Simulation summary

According to r2SCAN meta-GGA, CaIrGe<sub>2</sub> (Immm) has a volume-specific absorption cross-section σ<sub>abs</sub>/V of a small sphere in H₂O (400–700 nm) of 20 μm²/μm³ and a volume-specific absorption cross-section σ<sub>abs</sub>/V of a small sphere in H₂O (700–1350 nm) of 7.8 μm²/μm³.
At the r2SCAN+rVV10 level, SrCa<sub>2</sub>LaTe<sub>4</sub> (P2/m) shows a volume-specific absorption cross-section σ<sub>abs</sub>/V of a small sphere in H₂O (400–700 nm) of 1.8 μm²/μm³ and a volume-specific absorption cross-section σ<sub>abs</sub>/V of a small sphere in H₂O (700–1350 nm) of 11 μm²/μm³.
According to r2SCAN meta-GGA, Pd<sub>2</sub>Al<sub>13</sub> (P-1) has a volume-specific absorption cross-section σ<sub>abs</sub>/V of a small sphere in H₂O (400–700 nm) of 6.6 μm²/μm³ and a volume-specific absorption cross-section σ<sub>abs</sub>/V of a small sphere in H₂O (700–1350 nm) of 1.6 μm²/μm³.
At the r2SCAN+rVV10 level, Ta<sub>2</sub>PdS<sub>6</sub> (C2/m) shows a volume-specific absorption cross-section σ<sub>abs</sub>/V of a small sphere in H₂O (400–700 nm) of 7.3 μm²/μm³ and a volume-specific absorption cross-section σ<sub>abs</sub>/V of a small sphere in H₂O (700–1350 nm) of 3.9 μm²/μm³.
At the r2SCAN meta-GGA level, LaPt2Ga2 (P4/nmm) shows a volume-specific absorption cross-section σ<sub>abs</sub>/V of a small sphere in H₂O (400–700 nm) of 23 μm²/μm³ and a volume-specific absorption cross-section σ<sub>abs</sub>/V of a small sphere in H₂O (700–1350 nm) of 6.0 μm²/μm³.
According to r2SCAN meta-GGA, LaCo<sub>2</sub>Ga<sub>2</sub>B (P4/mmm) has a volume-specific absorption cross-section σ<sub>abs</sub>/V of a small sphere in H₂O (400–700 nm) of 15 μm²/μm³ and a volume-specific absorption cross-section σ<sub>abs</sub>/V of a small sphere in H₂O (700–1350 nm) of 6.2 μm²/μm³.
According to r2SCAN meta-GGA, ScZrRuCu (P4mm) has a volume-specific absorption cross-section σ<sub>abs</sub>/V of a small sphere in H₂O (400–700 nm) of 15 μm²/μm³ and a volume-specific absorption cross-section σ<sub>abs</sub>/V of a small sphere in H₂O (700–1350 nm) of 5.6 μm²/μm³.
At the r2SCAN meta-GGA level, NiPdCuGa (I-4m2) shows a volume-specific absorption cross-section σ<sub>abs</sub>/V of a small sphere in H₂O (400–700 nm) of 20 μm²/μm³ and a volume-specific absorption cross-section σ<sub>abs</sub>/V of a small sphere in H₂O (700–1350 nm) of 5.3 μm²/μm³.
According to r2SCAN meta-GGA, LaPdCu<sub>2</sub>Ga<sub>2</sub> (Cmmm) has a volume-specific absorption cross-section σ<sub>abs</sub>/V of a small sphere in H₂O (400–700 nm) of 21 μm²/μm³ and a volume-specific absorption cross-section σ<sub>abs</sub>/V of a small sphere in H₂O (700–1350 nm) of 5.7 μm²/μm³.
According to r2SCAN meta-GGA, SrScPt2Zn (I-4m2) has a volume-specific absorption cross-section σ<sub>abs</sub>/V of a small sphere in H₂O (400–700 nm) of 19 μm²/μm³ and a volume-specific absorption cross-section σ<sub>abs</sub>/V of a small sphere in H₂O (700–1350 nm) of 7.8 μm²/μm³.
According to r2SCAN meta-GGA, Np<sub>2</sub>Be<sub>4</sub>AlSi<sub>3</sub> (P-4m2) has a volume-specific absorption cross-section σ<sub>abs</sub>/V of a small sphere in H₂O (400–700 nm) of 12 μm²/μm³ and a volume-specific absorption cross-section σ<sub>abs</sub>/V of a small sphere in H₂O (700–1350 nm) of 5.3 μm²/μm³.
According to r2SCAN meta-GGA, Pt<sub>5</sub>CuZn<sub>6</sub> (P2/m) has a volume-specific absorption cross-section σ<sub>abs</sub>/V of a small sphere in H₂O (400–700 nm) of 21 μm²/μm³ and a volume-specific absorption cross-section σ<sub>abs</sub>/V of a small sphere in H₂O (700–1350 nm) of 5.0 μm²/μm³.
According to r2SCAN meta-GGA, SrRhPF (P4/nmm) has a volume-specific absorption cross-section σ<sub>abs</sub>/V of a small sphere in H₂O (400–700 nm) of 15 μm²/μm³ and a volume-specific absorption cross-section σ<sub>abs</sub>/V of a small sphere in H₂O (700–1350 nm) of 12 μm²/μm³.
At the r2SCAN meta-GGA level, Sc<sub>5</sub>Ni<sub>2</sub>Al<sub>4</sub> (Pbam) shows a volume-specific absorption cross-section σ<sub>abs</sub>/V of a small sphere in H₂O (400–700 nm) of 16 μm²/μm³ and a volume-specific absorption cross-section σ<sub>abs</sub>/V of a small sphere in H₂O (700–1350 nm) of 5.5 μm²/μm³.
According to r2SCAN meta-GGA, Mg<sub>3</sub>IrPd<sub>2</sub>In<sub>3</sub> (P-62m) has a volume-specific absorption cross-section σ<sub>abs</sub>/V of a small sphere in H₂O (400–700 nm) of 22 μm²/μm³ and a volume-specific absorption cross-section σ<sub>abs</sub>/V of a small sphere in H₂O (700–1350 nm) of 4.3 μm²/μm³.
According to r2SCAN meta-GGA, Ba<sub>3</sub>InGaGe<sub>2</sub> (Imm2) has a volume-specific absorption cross-section σ<sub>abs</sub>/V of a small sphere in H₂O (400–700 nm) of 13 μm²/μm³ and a volume-specific absorption cross-section σ<sub>abs</sub>/V of a small sphere in H₂O (700–1350 nm) of 4.6 μm²/μm³.
According to r2SCAN meta-GGA, Pd<sub>5</sub>CuZn<sub>2</sub> (Pbam) has a volume-specific absorption cross-section σ<sub>abs</sub>/V of a small sphere in H₂O (400–700 nm) of 19 μm²/μm³ and a volume-specific absorption cross-section σ<sub>abs</sub>/V of a small sphere in H₂O (700–1350 nm) of 4.7 μm²/μm³.
At the r2SCAN meta-GGA level, Y<sub>4</sub>Ni<sub>2</sub>Ge<sub>4</sub>Bi (C2/m) shows a volume-specific absorption cross-section σ<sub>abs</sub>/V of a small sphere in H₂O (400–700 nm) of 15 μm²/μm³ and a volume-specific absorption cross-section σ<sub>abs</sub>/V of a small sphere in H₂O (700–1350 nm) of 5.4 μm²/μm³.
According to r2SCAN meta-GGA, Nb<sub>3</sub>Ir<sub>4</sub>Ga (P4/mmm) has a volume-specific absorption cross-section σ<sub>abs</sub>/V of a small sphere in H₂O (400–700 nm) of 8.9 μm²/μm³ and a volume-specific absorption cross-section σ<sub>abs</sub>/V of a small sphere in H₂O (700–1350 nm) of 6.5 μm²/μm³.
According to r2SCAN meta-GGA, hcp Y (P63/mmc) has a volume-specific absorption cross-section σ<sub>abs</sub>/V of a small sphere in H₂O (400–700 nm) of 18 μm²/μm³ and a volume-specific absorption cross-section σ<sub>abs</sub>/V of a small sphere in H₂O (700–1350 nm) of 6.1 μm²/μm³.
According to r2SCAN meta-GGA, CoRhGa<sub>2</sub> (P4/mmm) has a volume-specific absorption cross-section σ<sub>abs</sub>/V of a small sphere in H₂O (400–700 nm) of 16 μm²/μm³ and a volume-specific absorption cross-section σ<sub>abs</sub>/V of a small sphere in H₂O (700–1350 nm) of 6.2 μm²/μm³.
At the r2SCAN meta-GGA level, Sr<sub>2</sub>Rh<sub>4</sub>PtB<sub>4</sub> (Fmmm) shows a volume-specific absorption cross-section σ<sub>abs</sub>/V of a small sphere in H₂O (400–700 nm) of 20 μm²/μm³ and a volume-specific absorption cross-section σ<sub>abs</sub>/V of a small sphere in H₂O (700–1350 nm) of 3.6 μm²/μm³.
At the r2SCAN meta-GGA level, Zr<sub>2</sub>Ni<sub>3</sub>PtSi<sub>4</sub> (P-4m2) shows a volume-specific absorption cross-section σ<sub>abs</sub>/V of a small sphere in H₂O (400–700 nm) of 11 μm²/μm³ and a volume-specific absorption cross-section σ<sub>abs</sub>/V of a small sphere in H₂O (700–1350 nm) of 5.5 μm²/μm³.
According to r2SCAN meta-GGA, ScZr<sub>2</sub>As<sub>3</sub> (C2/m) has a volume-specific absorption cross-section σ<sub>abs</sub>/V of a small sphere in H₂O (400–700 nm) of 13 μm²/μm³ and a volume-specific absorption cross-section σ<sub>abs</sub>/V of a small sphere in H₂O (700–1350 nm) of 8.6 μm²/μm³.
According to r2SCAN+rVV10, La<sub>4</sub>BiTeSe<sub>2</sub> (P2/m) has a volume-specific absorption cross-section σ<sub>abs</sub>/V of a small sphere in H₂O (400–700 nm) of 15 μm²/μm³ and a volume-specific absorption cross-section σ<sub>abs</sub>/V of a small sphere in H₂O (700–1350 nm) of 18 μm²/μm³.
According to r2SCAN meta-GGA, HfNiPdZn (F-43m) has a volume-specific absorption cross-section σ<sub>abs</sub>/V of a small sphere in H₂O (400–700 nm) of 21 μm²/μm³ and a volume-specific absorption cross-section σ<sub>abs</sub>/V of a small sphere in H₂O (700–1350 nm) of 7.2 μm²/μm³.
At the r2SCAN meta-GGA level, Ca<sub>3</sub>MgGa<sub>2</sub> (P4/mmm) shows a volume-specific absorption cross-section σ<sub>abs</sub>/V of a small sphere in H₂O (400–700 nm) of 29 μm²/μm³ and a volume-specific absorption cross-section σ<sub>abs</sub>/V of a small sphere in H₂O (700–1350 nm) of 4.9 μm²/μm³.
At the r2SCAN meta-GGA level, W<sub>4</sub>Mo<sub>5</sub>Cr (P4/mmm) shows a volume-specific absorption cross-section σ<sub>abs</sub>/V of a small sphere in H₂O (400–700 nm) of 9.6 μm²/μm³ and a volume-specific absorption cross-section σ<sub>abs</sub>/V of a small sphere in H₂O (700–1350 nm) of 4.6 μm²/μm³.
According to r2SCAN meta-GGA, YAg<sub>2</sub>Zn<sub>9</sub> (R-3m) has a volume-specific absorption cross-section σ<sub>abs</sub>/V of a small sphere in H₂O (400–700 nm) of 9.4 μm²/μm³ and a volume-specific absorption cross-section σ<sub>abs</sub>/V of a small sphere in H₂O (700–1350 nm) of 3.9 μm²/μm³.
According to r2SCAN+rVV10, NiZrSnSe3 (Cmcm) has a volume-specific absorption cross-section σ<sub>abs</sub>/V of a small sphere in H₂O (400–700 nm) of 13 μm²/μm³ and a volume-specific absorption cross-section σ<sub>abs</sub>/V of a small sphere in H₂O (700–1350 nm) of 2.0 μm²/μm³.
At the r2SCAN meta-GGA level, TaRu<sub>3</sub> (R-3m) shows a volume-specific absorption cross-section σ<sub>abs</sub>/V of a small sphere in H₂O (400–700 nm) of 8.6 μm²/μm³ and a volume-specific absorption cross-section σ<sub>abs</sub>/V of a small sphere in H₂O (700–1350 nm) of 2.9 μm²/μm³.
At the r2SCAN meta-GGA level, Mg<sub>3</sub>Au<sub>4</sub>Al<sub>4</sub> (Immm) shows a volume-specific absorption cross-section σ<sub>abs</sub>/V of a small sphere in H₂O (400–700 nm) of 17 μm²/μm³ and a volume-specific absorption cross-section σ<sub>abs</sub>/V of a small sphere in H₂O (700–1350 nm) of 2.9 μm²/μm³.